Simulation summary

α-quartz SiO2 (P3221), S on O's site next to interstitial Cu by HSE (remark: S_O–Cu_i(+2) is lower with its parts further apart; S_O(+2) may not be converged; the host may rearrange around S_O(+2)) -> E_b for E_F at the VBM (positive if bound) -1.15 eV
h-boron nitride, Be-vacancy pair (Be_B–V_B) by PBE0 (remark: Be_B–v_B(0) can rearrange into a lower defect; Be_B–v_B(0) has rearranged away from the named sites; Be_B–v_B can rearrange into a lower defect; v_B can rearrange into a lower defect) -> E_b for (Be_B-V_B)[0] from Be_B[0] + V_B[0] (positive if bound) 2.37 eV
o-hafnia (Pca2₁, #29), Zr-vacancy pair (Zr_Hf–V_Hf) by PBE0 (remark: Zr_Hf–v_Hf(-4) may not be converged; Zr_Hf–v_Hf can rearrange into a lower defect; v_Hf(-4) may not be converged; v_Hf can rearrange into a lower defect) -> E_b for (Zr_Hf-V_Hf)[4-] from Zr_Hf[0] + V_Hf[4-] (positive if bound) 0.06 eV
cubic yttria (Ia3̄, #206), Ge-vacancy pair (Ge_Y–V_O) by r²SCAN -> E_b for (Ge_Y-V_O)[3+] from Ge_Y[+] + V_O[2+] (positive if bound) 0.61 eV, E_b for (Ge_Y-V_O)[+] from Ge_Y[+] + V_O[0] (positive if bound) 2.52 eV, E_b for (Ge_Y-V_O)[-] from Ge_Y[-] + V_O[0] (positive if bound) 1.25 eV
zincite (zinc(II) oxide), Li-Si pair (Li_Zn–Si_Zn) by PBE0 (remark: Li_Zn probably holds its hole too weakly here) -> E_b for (Li_Zn-Si_Zn)[+] from Li_Zn[-] + Si_Zn[2+] (positive if bound) 1.10 eV
monoclinic ZrO2 (P21/c), Al on Zr's site next to Ga on Zr's site by PBE0 (remark: the host may rearrange around Al_Zr–Ga_Zr(+2); the host may rearrange around Al_Zr(+1); the host may rearrange around Ga_Zr(+1)) -> E_b for (Al_Zr-Ga_Zr)[2+] from Al_Zr[+] + Ga_Zr[+] (positive if bound) 1.64 eV
hexagonal gallium(III) nitride, Be-Si pair (Be_Ga–Si_Ga) by HSE -> E_b for (Be_Ga-Si_Ga)[0] from Be_Ga[-] + Si_Ga[+] (positive if bound) 0.48 eV
IGZO (P2/m, #10), Al-F pair (Al_Ga–Fᵢ), chemically ordered alloy by HSE (remark: Al_Ga–F_i can rearrange into a lower defect; F_i can rearrange into a lower defect) -> E_b for E_F at the VBM (positive if bound) 0.22 eV, E_b for E_F at midgap (positive if bound) 0.15 eV, E_b for E_F at the CBM (positive if bound) 0.15 eV, E_b for neutral pair from neutral constituents (positive if bound) 0.22 eV
ordered Hf₀.₅Zr₀.₅O₂ (Pc, #7), F-vacancy pair (F_O–V_Zr), chemically ordered alloy by PBE0 (remark: the host may rearrange around F_O–v_Zr(0); F_O–v_Zr can rearrange into a lower defect; the host may rearrange around v_Zr(-1); v_Zr can rearrange into a lower defect) -> E_b for (F_O-V_Zr)[0] from F_O[+] + V_Zr[-] (positive if bound) 0.97 eV
c-silicon, Al-vacancy complex (Al_Si–V_Si) by HSE (remark: the host may rearrange around v_Si(-2)) -> E_b for E_F at the CBM (positive if bound) 0.92 eV
beta-gallium(III) oxide, Al-Cl pair (Al_Ga–Cl_O) by PBE0 -> E_b for (Al_Ga-Cl_O)[+] from Al_Ga[0] + Cl_O[+] (positive if bound) -0.05 eV
bixbyite In2O3 (Ia-3), Si on In's site next to interstitial F by HSE (remark: the host may rearrange around Si_In–F_i(+1); Si_In–F_i can rearrange into a lower defect; F_i can rearrange into a lower defect) -> E_b for E_F at midgap (positive if bound) 0.74 eV
hexagonal lanthana (P3̄m1, #164), Ge-vacancy pair (Ge_La–V_O) by r²SCAN -> E_b for (Ge_La-V_O)[3+] from Ge_La[+] + V_O[2+] (positive if bound) 0.39 eV, E_b for (Ge_La-V_O)[+] from Ge_La[-] + V_O[2+] (positive if bound) 1.50 eV, E_b for (Ge_La-V_O)[-] from Ge_La[-] + V_O[0] (positive if bound) 1.23 eV, E_b for (Ge_La-V_O)[3-] from Ge_La[3-] + V_O[0] (positive if bound) 1.70 eV
alpha-Al2O3 (R-3c), C on O's site next to Zr on Al's site by r²SCAN -> E_b for (C_O-Zr_Al)[3+] from C_O[2+] + Zr_Al[+] (positive if bound) -0.24 eV, E_b for (C_O-Zr_Al)[2+] from C_O[+] + Zr_Al[+] (positive if bound) 0.12 eV, E_b for (C_O-Zr_Al)[+] from C_O[0] + Zr_Al[+] (positive if bound) 0.25 eV, E_b for (C_O-Zr_Al)[0] from C_O[-] + Zr_Al[+] (positive if bound) 1.29 eV, E_b for (C_O-Zr_Al)[-] from C_O[2-] + Zr_Al[+] (positive if bound) 2.21 eV
4H-silicon carbide (P6₃mc, #186), B-C pair (B_Si–Cᵢ) by HSE -> E_b for E_F at the VBM (positive if bound) 3.80 eV, E_b for E_F at midgap (positive if bound) 3.51 eV, E_b for E_F at the CBM (positive if bound) 1.20 eV, E_b for neutral pair from neutral constituents (positive if bound) 4.56 eV
diamond-cubic germanium, Sb-F pair (Sb_Ge–Fᵢ) by HSE -> E_b for (Sb_Ge-Fᵢ)[0] from Sb_Ge[+] + Fᵢ[-] (positive if bound) 0.41 eV